Calculated properties

InBF<sub>4</sub> [F-43m, no. 216] by GLLB-SC -> computed ΔE<sub>g</sub> (smallest vertical gap minus band gap, GLLB-SC) 0.15 eV
AgAlGeSe<sub>4</sub> [I-4, no. 82] by GLLB-SC -> computed ΔE<sub>g</sub> (smallest vertical gap minus band gap, GLLB-SC) 0.02 eV
SrIrH<sub>7</sub> [P2<sub>1</sub>2<sub>1</sub>2<sub>1</sub>, no. 19] by GLLB-SC -> computed ΔE<sub>g</sub> (smallest vertical gap minus band gap, GLLB-SC) 0.00 eV
MgGeO<sub>3</sub> ilmenite by GLLB-SC -> computed ΔE<sub>g</sub> (smallest vertical gap minus band gap, GLLB-SC) 0.08 eV